Computed values

## CdC2O4 [P21/c]
r2SCAN meta-GGA results
F_vib including zero-point energy at 50 K: 109 meV/atom
F_vib including zero-point energy at 100 K: 107 meV/atom
F_vib including zero-point energy at 200 K: 98 meV/atom
F_vib including zero-point energy at 298 K: 82 meV/atom
F_vib including zero-point energy at 600 K: 4 meV/atom
F_vib including zero-point energy at 1000 K: -147 meV/atom

## Ca₃Al₂N₄ [Pnna]
r2SCAN meta-GGA results
F_vib including zero-point energy at 50 K: 70 meV/atom
F_vib including zero-point energy at 100 K: 69 meV/atom
F_vib including zero-point energy at 200 K: 61 meV/atom
F_vib including zero-point energy at 298 K: 47 meV/atom
F_vib including zero-point energy at 600 K: -34 meV/atom
F_vib including zero-point energy at 1000 K: -196 meV/atom

## Ca₂Ga₂Se₂S₃ [P3̄m1]
r2SCAN+rVV10 results
F_vib including zero-point energy at 50 K: 36 meV/atom
F_vib including zero-point energy at 100 K: 32 meV/atom
F_vib including zero-point energy at 200 K: 15 meV/atom
F_vib including zero-point energy at 298 K: -12 meV/atom
F_vib including zero-point energy at 600 K: -138 meV/atom
F_vib including zero-point energy at 1000 K: -363 meV/atom

## Ba₃NF₃ [P2₁/m]
r2SCAN meta-GGA results
F_vib including zero-point energy at 50 K: 29 meV/atom
F_vib including zero-point energy at 100 K: 25 meV/atom
F_vib including zero-point energy at 200 K: 3 meV/atom
F_vib including zero-point energy at 298 K: -29 meV/atom
F_vib including zero-point energy at 600 K: -170 meV/atom
F_vib including zero-point energy at 1000 K: -416 meV/atom

## TlCdBr₃ [Pnma]
r2SCAN+rVV10 results
F_vib including zero-point energy at 50 K: 13 meV/atom
F_vib including zero-point energy at 100 K: 3 meV/atom
F_vib including zero-point energy at 200 K: -32 meV/atom
F_vib including zero-point energy at 298 K: -79 meV/atom
F_vib including zero-point energy at 600 K: -269 meV/atom
F_vib including zero-point energy at 1000 K: -581 meV/atom